Calculated properties

At the r²SCAN+rVV10 level, tetragonal K4OI2 (I4/mmm) shows a minimum potassium–oxygen bond distance d_min of 2.56 Å and a minimum potassium–iodine bond distance d_min of 3.55 Å.
According to r²SCAN+U, orthorhombic TaSnTi2O8 (Cmmm) has an effective mass of electrons along the crystallographic c axis of 14 m_e and a me*[100] of 30 m_e.
According to DFT-r2SCAN, cubic InRhNiY (F-43m) has an average Bader volume per Y atom of 13.8 Å^3, an average Bader volume per Ni atom of 16.5 Å^3, an average Bader volume per Rh atom of 21.6 Å^3 and an average Bader volume per In atom of 18.6 Å^3.
At the DFT-r2SCAN level, tetragonal AlAuNiNb (P4mm) shows a mean atoms-in-molecules (AIM) charge on Nb of 0.95 e, a mean atoms-in-molecules (AIM) charge on Ni of -1.51 e, a mean atoms-in-molecules (AIM) charge on Au of -1.27 e and a mean atoms-in-molecules (AIM) charge on Al of 1.83 e.
At the DFT-r2SCAN level, rhombohedral Sc2Ba3S6 (R-3c) shows an incompressibility of 55 GPa.
At the DFT-r2SCAN level, alpha-potassium lutetium double tungstate shows a net magnetization of 0.00 Bohr magnetons per atom.
According to DFT-HSE06, tetragonal Sn2TiO6 (P4_2/mnm) has a theoretical VBM–CBM gap of 3.54 eV.
At the r²SCAN+U level, tetragonal TaHfCrO6 (P4_2nm) shows a Pugh ratio (K/G) of 2.07, a longitudinal wave speed cL of 6.79 km s⁻¹, a shear wave velocity of 3.68 km s⁻¹, a mean sound speed of 4.11 km s⁻¹, a ΘD of 543 K and a κ_min of 1.6 W/mK.
According to DFT-r2SCAN, Ru3Ni2Al5 (P2/m) (+1.5% biaxial strain in the (001) plane) has a density of electronic states g(E) within roughly 0.2 eV on either side of the Fermi level of 0.226 states/eV per atom, a strain energy per atom of 6.268 meV per atom and a mean in-plane normal stress in the tension-positive convention of 5.350 GPa.
At the DFT-r2SCAN level, orthorhombic AlLa3O6 (Cmc2_1) shows a refractive index na (E ∥ a) of 1.981, a refractive index for polarisation parallel to the b-axis of 1.963 and an index of refraction for c-polarized light of 1.976.
According to DFT-HSE06, rubidium substituting for potassium in KYRuH6 (No. 216) (1 in every 8 substituted) has a theoretical largest energy gap near the Fermi level of 3.581 eV and a theoretical gap between the highest occupied and lowest unoccupied levels of 3.581 eV.
According to r²SCAN+rVV10, Ba3Sr2CaTe6 (C2/m) (at 300 K) has a lattice thermal conductivity of 4.7 W/mK, a lattice thermal conductivity without isotope scattering of 4.8 W/mK, a κph with boundary scattering for 100 nm grains of 3.2 W/mK, a lattice component of thermal diffusivity of 4.5 mm²/s, a constant-volume heat capacity of 1.04 MJ/(m³ K) and a heat-capacity-weighted anharmonic phonon linewidth as a percentage of frequency of 1.1.
At the DFT-r2SCAN level, monoclinic LaAcB2O6 (C2/c) shows an effective electron mass at 9° to the c direction of 1.4 m_e and an electron effective mass perpendicular to that direction of 1.1 m_e.
At the DFT-r2SCAN level, tetragonal Rh2CeAs2 (P4/nmm) shows a ρλ along the worst axis of 36.1 ×10⁻¹⁶ Ω m² and a current spin polarization of 17 %.
According to DFT-r2SCAN, Au substituting for Mg (next to 2 Ga, 8 Mg and 2 Zn) in Mg6ZnGa (Fmmm) (1 in 24) has a substitution energy E_sub of -0.90 eV.
At the DFT-HSE06 level, a nearest-neighbor Li_Ga–B_Ga pair in wurtzite gallium mononitride shows a defect magnetic moment μ in the q = 0 state of 0 Bohr magnetons, a defect magnetic moment μ in the q = -1 state of 1 Bohr magnetons and a defect magnetic moment μ in the q = -2 state of 0 Bohr magnetons.
At the DFT-HSE06 level, tetragonal MgCaGe (P4/nmm) (remark: without LO-TO splitting) shows a highest Γ-point phonon frequency of 297 cm^-1.
According to DFT-PBEsol, tetragonal Zn2Sr3Ba (P4mm) (+2% strain applied along the [001] axis) (remark: without LO-TO splitting) has a highest Γ-point phonon frequency of 114 cm^-1.
At the DFT-r2SCAN level, the (210) surface of ScSi (Pnma) shows an E_vac − EF of 4.14 eV.
At the r²SCAN+U shifted to the HSE06 gap level, ZnFeRhO4 (Imma) shows a theoretical onset–gap separation (E_onset − E_gap) of 0.28 eV, an absorption threshold for vertical transitions at α = 10 μm⁻¹ of 3.07 eV, an α at 589 nm (direct transitions only) of 0.00 per μm and a limiting efficiency of a 0.5-micrometre-thick solar cell based on the direct absorption spectrum of 11.9 %.
At the DFT-r2SCAN level, HfS2 (P21/m) (at 300 K) shows a lattice thermal conductivity along the a axis within a single 100 nm grain of 3.5 W/mK, a grain-interior phonon thermal conductivity parallel to b at 100 nm grain size of 5.9 W/mK and a κL ∥ c (within one 100 nm grain) of 6.2 W/mK.
At the r²SCAN+rVV10 level, tetragonal BiCa (P4/mmm) shows a wavelength of the dip in reflectivity of 440 nm and a R at the reflectance dip of 26 %.
According to DFT-r2SCAN, the 237Np Mössbauer spectrum of KNpSnBr6 (P-31c) has an isomer shift at Np nuclei (NpAl2 standard) of 29 mm/s.
At the DFT-r2SCAN level, a nearest-neighbor Sr_Hf–Sc_Hf pair in monoclinic hafnium(IV) oxide (P2_1/c) (remark: the host may rearrange around Sc_Hf–Sr_Hf(-1)) shows a (-/3-) defect level above the top of the valence band of 0.86 eV.